First-principles data

According to rSCAN, tetragonal Zn4S2SeTe (I-4) has a unit cell volume (16 atoms) of 357.6 Å³. According to PW91, NaPt3B (P6/mmm) has a conventional cell volume of 152.3 Å³ and a number of atoms in the cell of 10. At the GGA-PBE level, BaRh2P2 (I4/mmm) shows a conventional cell volume (Z = 2) of 203.0 Å³ and a volume per atom of 20.30 Å³. At the Stillinger-Weber (force field) level, trigonal Cd3HgZn2Se6 (P3m1) shows a unit cell volume of 311.6 Å³ and a number of atoms in the cell of 12.